Crystal; Space group; Theory; Nearest neighbours (Sc–Te) [Å]; Nearest neighbours (In–Te) [Å]
ScInTe2; #160; r2SCAN+rVV10; 2.93; 3.37